With r²SCAN+rVV10, we obtain for AgRuBa2N (space group P4/mmm, tetragonal) an ε″ (interband, 0.5 eV) of 2.0, an ε″ (interband, 0.75 eV) of 9.6, an ε″ (interband, 1 eV) of 17, an ε″ (interband, 1.25 eV) of 17, an ε″ (interband, 1.5 eV) of 20 and an ε″ (interband, 2 eV) of 11.
Calculations on ZnPt2Rh (space group P4/mmm, tetragonal) with r2SCAN yield an ε″ (interband, 0.5 eV) of 78, an ε″ (interband, 0.75 eV) of 49, an ε″ (interband, 1 eV) of 54, an ε″ (interband, 1.25 eV) of 52, an ε″ (interband, 1.5 eV) of 38 and an ε″ (interband, 2 eV) of 18.